First-principles data

| formula | space group | system | method | remark | result |
|---|---|---|---|---|---|
| Sc2PdAg | Fm-3m | neutral Sc-on-Pd antisite, 32-atom cell | r2SCAN | - | average outward relaxation of the first-neighbor shell around the defect 0.131 Å; largest displacement magnitude among host-lattice atoms 0.170 Å |
| V2CS | R-3m | neutral vacancy on the carbon sublattice (v_C), periodic cell with 28 atoms | r2SCAN | - | average outward relaxation of the first-neighbor shell around the defect -0.112 Å; largest displacement magnitude among host-lattice atoms 0.134 Å |
| Sn3Ge13 | Cm | neutral Sn vacancy (site 3 of 3), 48-atom cell | r2SCAN | doubtful: a label or description may not fit the structure that was computed | average outward relaxation of the first-neighbor shell around the defect -0.699 Å |
| ordered Sn0.1875Ge0.6875Si0.125 | P3m1 | neutral antisite tin on the germanium sublattice (SnGe) (site 3 of 11), periodic cell with 48 atoms | r2SCAN | - | average outward relaxation of the first-neighbor shell around the defect 0.135 Å; largest displacement magnitude among host-lattice atoms 0.175 Å |
| HfZrMoRh | P4mm | neutral Mo vacancy, 32-atom cell | r2SCAN | - | average outward relaxation of the first-neighbor shell around the defect -0.046 Å; largest displacement magnitude among host-lattice atoms 0.053 Å |
| SrCo4O8 | R-3m | neutral vacancy on the oxygen sublattice (VO) (site 2 of 2), periodic cell with 26 atoms | r2SCAN | - | average outward relaxation of the first-neighbor shell around the defect 0.016 Å; largest displacement magnitude among host-lattice atoms 0.216 Å |
| Rb2TaSCl5 | I4mm | neutral vacancy on the tantalum sublattice (VTa), periodic cell with 36 atoms | r2SCAN | - | average outward relaxation of the first-neighbor shell around the defect -0.420 Å; largest displacement magnitude among host-lattice atoms 2.223 Å |
| Hf3Ti2Ge3 | P63/mcm | neutral vacancy on the titanium sublattice (VTi), periodic cell with 32 atoms | r2SCAN | - | average outward relaxation of the first-neighbor shell around the defect -0.024 Å; largest displacement magnitude among host-lattice atoms 0.083 Å |